Simulation summary

[r²SCAN+U] TlMn₂SnO₆ (space group P1, #1): net spin moment = 0.00 μ_B/atom
[r²SCAN+rVV10] InAlPSb (space group P3m1, #156), Sb-site Bi, 25% Bi: electronic DOS in a window of about ±0.4 eV centered on the Fermi energy = 0.092 states/eV per atom
[r²SCAN] HfTi4Ni (space group P4/mmm): formation energy per atom = -0.08 eV atom⁻¹
[r²SCAN] Cd₄Pb₂Se₅Te (space group P3m1, #156), at 0.5 GPa (remark: without LO-TO splitting): maximum zone-center phonon frequency (no LO-TO splitting) = 191 cm^-1
[HSE06 + SOC] In₀.₁₂₅Al₀.₅₆₂₅Ga₀.₃₁₂₅P/Al₀.₅In₀.₅As, (001) orientation, at the in-plane lattice constant of AlAs: electron barrier from the first layer into the second layer = 0.145 eV, hole barrier from the first layer into the second layer = -0.511 eV, calculated Eg(first layer) = 1.89 eV, calculated Eg(second layer) = 1.52 eV
[r²SCAN] Sc₃Se (space group Cmcm, #63): volume per atom = 21.3 Å^3/atom
[HSE] SrMnN₃ (space group Cmcm, #63): calculated bandgap energy = 0.00 eV
[r²SCAN+rVV10] Rb2PtH2 (space group R-3m): mean net atomic charge of Rb from Bader analysis = 0.77 e, mean net atomic charge of Pt from Bader analysis = -0.74 e, mean net atomic charge of H from Bader analysis = -0.40 e
[PET-OMAD-S+D3(BJ) (machine-learned potential)] In7P2As4Sb (space group R3m), at 2 GPa: volume per atom = 26.5 Å^3/atom
[HSE] SrMgP₃O₂N₅ (space group P2₁/c, #14), Mg-site Mn: donor level (0/1+) above Ev = 1.01 eV, donor level (0/1+) below Ec = 4.60 eV, acceptor level (1-/0) above Ev = 5.17 eV, acceptor level (1-/0) below Ec = 0.44 eV, transition level (3-/1-) above Ev = 5.51 eV, transition level (3-/1-) below Ec = 0.10 eV
[r²SCAN] Zr₃Ni₁₂Ga (space group P4/mmm, #123): nearest-neighbour Ni–Ga distance = 2.48 Å, shortest Ni–Ni bond length = 2.48 Å, nearest-neighbour Zr–Ni distance = 2.60 Å
[r²SCAN+rVV10] a-Sn₀.₃₇Al₀.₂₅In₀.₂₁W₀.₁₇Ox (remark: a learned potential made the glass): material density = 6.036 g/cc, elastic modulus (E) = 109 GPa, mean cationic coordination number ⟨CN⟩ = 5.40, bond length averaged over all bonds = 1.994 Å, formation energy per atom = -2.17 eV atom⁻¹
[r²SCAN] CaAu₃Ga₄ (space group P4/mmm, #123): unscreened plasma frequency = 6.35 eV, RMS Fermi velocity = 9.46 ×10⁵ m/s, λ × ρ0 = 11.9 ×10⁻¹⁶ Ω m², ωp,min = 5.06 eV, highest plasma frequency ωp in any direction = 6.91 eV, product of bulk resistivity and mean free path (ρ0λ) along the optimal axis = 10.1 ×10⁻¹⁶ Ω m²
[r²SCAN+rVV10] C₉H₉ClO₃ (space group P2₁, #4): 3p-projected electron count per Cl site in the occupied bands = 5.1, DOS-weighted average of E − E_VBM over occupied Cl 3p states = -3.48 eV
[r²SCAN + SOC] C15 ScCo₂: spin-only magnetisation = 0.62 T
[r²SCAN] SrNiIn₄ (space group Cmcm, #63): calculated bandgap energy = 0.00 eV
[r²SCAN] SrCa₂ (space group P4/nmm, #129): absorption cross section per unit volume of a small sphere in water from 400 to 700 nm = 84 μm²/μm³, absorption cross section per unit volume of a small sphere in water from 700 to 1350 nm = 6.6 μm²/μm³
[PBE0] Ca₃MgSe₄ (space group Pm3̄m, #221): calculated bandgap energy = 2.62 eV
[r²SCAN] Ba₃ZnAl₄ (space group Pmmn, #59): Zn-site Vzz = 5.89 ×10²¹ V/m², ηQ(Zn) = 0.92, magnitude of the Zn quadrupole coupling constant = 17.4 MHz, highest nuclear quadrupole resonance frequency of zinc = 4.65 MHz
[r²SCAN] La₂Cu₃AgGa₄ (space group P4̄m2, #115) (remark: metallic, and in good metals electrons carry most of the heat): B/G ratio = 2.47, longitudinal wave speed cL = 4.32 km/s, transverse wave speed cT = 2.21 km/s, average sound velocity = 2.48 km/s, T_Debye = 277 K, κL,min = 0.68 W/m-K
[r²SCAN with HSE06 band edges] V₂Te₂O₉ (space group P2₁/c, #14), interstitial vanadium (remark: further charges may be stable): emission FWHM at 300 K for electron capture in charge state +5 = 0.46 eV
[Boltzmann equation in PET-MAD, on a structure that the potential relaxed and DFT didn't] Ag2MgSnTe4 (space group I-42m), temperature: 300: relative coherence contribution to the lattice thermal conductivity at 300 K (BTE, machine-learned potential) = 5.07 %, fractional four-phonon scattering rate Γ4/Γ_tot of heat-carrying phonons at 300 K from the Boltzmann transport equation (BTE) using an ML interatomic potential = 27.5 %, phonon MFP at 50% of cumulative κL at 300 K from the Boltzmann transport equation with an MLIP = 60.8 nm, κL along a at 300 K (MLIP, BTE) = 1.60 W/m-K, lattice thermal conductivity κb at 300 K from BTE calculations with an ML potential = 1.60 W/m-K, phonon thermal conductivity along the c axis at 300 K from the BTE with an ML potential = 1.40 W/m-K
[r²SCAN+rVV10 with HSE06 band edges] KLaSiS₄ (space group P2₁/m, #11), S vacancy, site 4f at 0.5 0.0 0.23 (remark: further charges may be stable; The perfect crystal gains by a distortion that a defect or a carrier set off in another calculation, so it is probably unstable at 0 K, and these numbers are for the undistorted form): zero-phonon transition energy for hole capture by the q = +1 defect = 1.83 eV, classical hole capture barrier (q = +1) = 0.01 eV
[r²SCAN+D3(BJ)] mercurous sulfate (space group P2/c, #13): me* = 0.38 m_0